DFT results

DFT (r2SCAN) run on YFeGa [C2/m] finished: average spin moment per Fe atom including induced moments = 1.79 μ_B
r2SCAN+U+rVV10 run on C4H8MnN2O6 [C2/c] finished: average spin moment per Mn atom including induced moments = 5 μ_B
DFT (r2SCAN) run on AgNiS2 [R-3m] finished: average spin moment per Ni atom including induced moments = 0.93 μ_B
DFT (r2SCAN) run on Ac2Mn2As2O3 [I4/mmm] finished: average spin moment per Mn atom including induced moments = 3.99 μ_B